DFT results

- CsNa3P4O12·4H2O (Imm2): DFT-r2SCAN effective hole mass parallel to a 7.1 m_0
- Rb2UTe3 (C2/m): r2SCAN+rVV10 hole effective mass at 4° from the a axis 2.9 m_0, mh* (∥ b) 3.0 m_0, hole effective mass at 4° from the c* axis 14 m_0
- salt of tartar (P2_1/c): DFT-r2SCAN hole effective mass at 3° from the a axis 4.4 m_0, mh* (∥ b) 6.3 m_0
- K4BeAs2 (R-3m): r2SCAN+rVV10 effective mass of holes in the a–b plane 3.3 m_0, c-axis hole effective mass 21 m_0
- Cu2ZnO3 (Pmmn): DFT-r2SCAN effective hole mass parallel to a 0.60 m_0, mh* (∥ b) 8.3 m_0, c-axis hole effective mass 19 m_0
- SrMnO3 (C2/c): r2SCAN+U effective mass of holes in a direction inclined at 4° to [10−1] 2.6 m_0, mh* (∥ b) 2.7 m_0, effective mass of holes in a direction inclined at 11° to [101] 8.0 m_0
- MgFeSi2O6 (C2/c): r2SCAN+U c-axis hole effective mass 11 m_0
- Cs4NpF10 (I4/m): DFT-r2SCAN c-axis hole effective mass 17 m_0
- Rb2NaUCl8 (P2/m): r2SCAN+U effective mass of holes in the [10−1] direction 4.6 m_0
- RbIn2PaBr8 (P2/m): r2SCAN+rVV10 hole effective mass at 17° from the c* axis 2.4 m_0, mh* (∥ b) 2.9 m_0, hole effective mass at 17° from the a axis 9.9 m_0
- PuHBrCl (R3m): r2SCAN+rVV10 effective mass of holes in the a–b plane 23 m_0
- C15H18O7 (P21): r2SCAN+rVV10 mh* (∥ b) 26 m_0